DFT results

[rev-vdW-DF2] K2PdBr6 in Fm-3m: density = 4.13 g/cm³, energy above competing phases = -54 meV/atom
[PBE] HfO2 in P4_2/nmc: density = 10.22 g/cm³, cohesive energy = 7.63 eV/atom [experiment: HfO2 (monoclinic, P21/c): cohesive energy = 7.6959 eV per atom (0 K); HfO2 (phase not stated): density = 10 g/cm³]
[r2SCAN+rVV10] CaLa3ON3 in Pmm2: density = 6.08 g/cm³, energy above competing phases = 48 meV/atom, cohesive energy = 5.98 eV/atom
[PBE] CeMo2P2 in I4/mmm: density = 7.30 g/cm³, energy above competing phases = 178 meV/atom, cohesive energy = 5.50 eV/atom, states at Fermi level = 1.56 per eV per atom
[r²SCAN] LiTiIr2 in Fm-3m: density = 13.55 g/cm³, cohesive energy = 5.84 eV/atom, states at Fermi level = 0.53 per eV per atom
[r2SCAN+rVV10] LuTe4 in P4/nmm: density = 7.53 g/cm³, energy above competing phases = 54 meV/atom, cohesive energy = 3.64 eV/atom, states at Fermi level = 0.31 per eV per atom
[r2SCAN+rVV10] CuFeO(AsO4) in C2/c: density = 4.88 g/cm³, energy above competing phases = 52 meV/atom, cohesive energy = 4.59 eV/atom
[optB86b-vdW] LiSbTeO6 in R3: density = 5.80 g/cm³, energy above competing phases = 32 meV/atom
[r2SCAN+rVV10] AgScTiSe4 in Imma: density = 5.22 g/cm³, energy above competing phases = 33 meV/atom, cohesive energy = 4.56 eV/atom, states at Fermi level = 0.02 per eV per atom
[r²SCAN] NaHgSe in C2/m: density = 5.85 g/cm³, cohesive energy = 2.07 eV/atom
[r²SCAN] ScFe4Si8 in I4/mmm: density = 5.28 g/cm³, energy above competing phases = 220 meV/atom, cohesive energy = 4.78 eV/atom, states at Fermi level = 0.36 per eV per atom
[r²SCAN] ilmenite NiTiO3: density = 5.13 g/cm³, energy above competing phases = -7 meV/atom, cohesive energy = 6.05 eV/atom [experiment: density = 5.097 g/cm³]
[r²SCAN] beta-CuCl: density = 4.28 g/cm³, energy above competing phases = 53 meV/atom, cohesive energy = 3.15 eV/atom [experiment: CuCl (F-43m): cohesive energy = 142.7 kcal/mol; CuCl (γ, zincblende, F-43m): density = 4.14 g/cm³]
[r²SCAN] Sr4HgCdPb2 in P4/mmm: density = 6.71 g/cm³, energy above competing phases = 1 meV/atom, cohesive energy = 2.45 eV/atom, states at Fermi level = 0.034 per eV per atom
[PBE] Rh5In6 in P4/mmm: density = 9.98 g/cm³, energy above competing phases = 2 meV/atom, cohesive energy = 4.24 eV/atom, states at Fermi level = 0.48 per eV per atom
[r²SCAN] Cs6In2Pb3Sn4 in P1: density = 4.59 g/cm³, energy above competing phases = 28 meV/atom, cohesive energy = 2.37 eV/atom